DFT results

Task: estimate the r²SCAN result for NpP in P63/mmc (remark: doubtful: it relaxed to a cell whose proportions differ from the given one's by over 8%; another spin order may be lower).
Answer: net magnetic moment 4.0 μB/formula unit

Q: What does LDA give for γ′-AlNi3?
A: The net moment is 0.00 μB/formula unit.

Q: What does r²SCAN give for KPtIn6 in No. 123?
A: The total spin moment is 0.00 μB/formula unit.

Q: What does r²SCAN give for CaRhGe in No. 129?
A: The total spin moment is 0.00 μB/formula unit.

Q: What does r²SCAN give for Cr2PdPt6 in No. 12?
A: The magnetic moment is 0.00 μB/formula unit.

Q: What does PBEsol give for Mo2Co5Rh in No. 38 (remark: other calculations of this phase find no net moment)?
A: The total spin moment is 1.59 μB/formula unit.

Q: What does PBEsol give for V20PTe15 in No. 6 (remark: the magnetic order is undecided)?
A: The net magnetic moment is 0.21 μB/formula unit.

Task: estimate the r2SCAN+rVV10 result for Ag8Hg3AuGe4Te8S8 in P1.
Answer: net magnetic moment per formula unit 0.00 μB

Q: What does r²SCAN give for LiMnS2 in No. 58?
A: The magnetic moment is 0.00 μB/formula unit.

Q: What does HSE06 give for KFeO2 in Pna21?
A: The net magnetic moment is 0.00 μB/formula unit.

Q: What does r2SCAN+U give for NaCu6O8 in No. 225?
A: The magnetic moment is 3.0 μB/formula unit.

Q: What does r²SCAN give for Ti5InGa3 in No. 193?
A: The net magnetic moment is 0.00 μB/formula unit.

Q: What does rev-vdW-DF2 give for 2H-NbS2 in No. 194?
A: The total spin moment is 0.00 μB per formula unit.

Q: What does r²SCAN give for RaSrHf2O6 in Cmmm?
A: The net moment is 0.00 μB per formula unit.

Task: estimate the rev-vdW-DF2 result for MnIrGa in No. 107 (remark: not the ground state).
Answer: total magnetic moment 1.30 μB/formula unit

Task: estimate the PBE result for VP2O7 in No. 2.
Answer: net moment per formula unit 1.0 μB

Task: estimate the r²SCAN result for Y6Ag2Ge in No. 189.
Answer: total spin moment per formula unit 3.59 μB

Q: What does optPBE-vdW give for Sn3CoNi12 in No. 123 (remark: another spin order may be lower)?
A: The magnetic moment is 4.53 μB per formula unit.

Q: What does HSEsol give for InSn2I5 in No. 140?
A: The magnetic moment is 0.00 μB/formula unit.

Q: What does LDA give for cattierite (CoS2)?
A: The net magnetic moment per formula unit is 0.00 μB.

Q: What does PBE give for MnPtNi6 in P4/mmm (remark: another spin order may be lower)?
A: The magnetic moment per formula unit is 7.13 μB.

Q: What does r²SCAN give for KNi2S2 in No. 139 (remark: the magnetic order is undecided)?
A: The net magnetic moment per formula unit is 2.81 μB.

Q: What does r²SCAN give for LuAg2In in No. 225?
A: The magnetic moment is 0.00 μB/formula unit.

Q: What does r2SCAN+rVV10 give for KPt3In5Ga in No. 164?
A: The net moment is 0.00 μB/formula unit.

Task: estimate the r²SCAN result for Sr2LuTaO6 in No. 11.
Answer: total spin moment per formula unit 0.00 μB

Task: estimate the r²SCAN result for hR24-WB3.
Answer: net moment per formula unit 0.00 μB

Task: estimate the r2SCAN+rVV10 result for Hg3S2I2 in No. 74.
Answer: magnetic moment 0.00 μB/formula unit

Q: What does r²SCAN give for Co2Ni3 in No. 139?
A: The magnetic moment is 5.85 μB/formula unit.

Q: What does LDA give for FeRuAl2 in No. 225?
A: The net moment is 1.07 μB/formula unit.

Q: What does r²SCAN give for ZnSiAsP in I212121?
A: The net moment per formula unit is 0.00 μB.

Q: What does r²SCAN give for PdCoPt2 in P4/mmm?
A: The magnetic moment per formula unit is 3.44 μB.

Q: What does AM05 give for hexagonal VB2?
A: The net magnetic moment is 0.00 μB/formula unit.